ordered Zr2Se0.5S0.5 (C2/m) by HSE -> unit-cell volume 501.2 Å³, number of atoms in the cell 24
CsCl-type ZnY by LDA -> unit cell volume 41.45 Å³, number of atoms in the cell 2